First-principles data

BaNaCsH4 (I4mm) / DFT-r2SCAN / ρ_calc: 3.51 g/cm^3 / decomposition energy ΔEd (compound minus competing phases): 12 meV/atom / atomization energy per atom: 2.30 eV per atom
ScCuO2 (R-3m) / DFT-PBEsol / ρ_calc: 5.536 g/cm^3 / average distance from each atom to its closest neighbor: 2.162 Å / lattice parameter along the a axis: 3.181 Å / c-axis length: 14.43 Å / average Cu-site bond length (6 nearest neighbors): 2.270 Å
Bi4Ni3U3 (I-43d) / DFT-PBEsol / ρ_calc: 13.51 g/cm^3 / density of states at the Fermi level: 2.46 per eV per atom
BiSc2Sb (R-3m) / DFT-r2SCAN / ρ_calc: 6.65 g/cm^3 / decomposition energy ΔEd (compound minus competing phases): 9 meV/atom / atomization energy per atom: 4.20 eV per atom / density of states at the Fermi level: 0.15 per eV per atom